Hf2MoB6 (P6/mmm) / DFT (r2SCAN) / volume of the conventional unit cell (Z = 1) 85.50 Å³
AlTiLu2O6 (#87) / MACE-MPA-0 (machine-learned potential) / unit cell volume (20 atoms) 211.5 Å³ / volume per atom 10.57 Å³
AgNaSe (#216) / PET-OMat-S (machine-learned potential) / cell volume (Z = 4) 283.6 Å³
ZrMnSi (Pnma) / DFT (r2SCAN) / unit cell volume 194.9 Å³ / number of formula units Z 4
aluminium nitride (AlN) (#216) / DFT (r2SCAN) / unit cell volume 83.44 Å³ / number of formula units Z 4
Zn3Hg2CdS6 (#25) / PET-OMat-S+D3(BJ) (machine-learned potential) / volume of the unit cell 268.5 Å³ / number of formula units Z 1 / volume per atom 22.37 Å³
Mg2TaHf (#123) / OFR2 / unit-cell volume (4 atoms) 78.28 Å³
Al2Fe2SrO6 (#108) / PBE+U / cell volume V 664.4 Å³ / number of formula units Z 4 / volume per atom 15.10 Å³
GaAuTi (#194) / DFT (r2SCAN) / unit cell volume (Z = 2) 98.52 Å³
ZnCaO2 (#156) / DFT (PBEsol) / unit cell volume 57.94 Å³ / number of atoms in the cell 4 / volume per atom 14.48 Å³
Al2CuRu (#99) / MACE-MPA-0 (machine-learned potential) / unit cell volume 161.0 Å³ / number of atoms in the cell 12
Al3Cu8Ni (#119) / DFT (PBEsol) / unit cell volume (24 atoms) 284.7 Å³ / volume per atom 11.86 Å³
CuLiPd6Pt4 (#139) / MACE-MPA-0 (machine-learned potential) / cell volume (Z = 2) 356.8 Å³
ZnBeSeTe (#156) / PET-MAD-S 1.6 (machine-learned potential) / conventional cell volume (Z = 1) 91.51 Å³
Ti3V5C4 (P3m1) / PET-OMat-S (machine-learned potential) / unit cell volume 139.3 Å³ / number of atoms in the cell 12 / volume per atom 11.61 Å³
TaCaO3 (#221) / optB88-vdW / unit cell volume 64.48 Å³ / number of formula units Z 1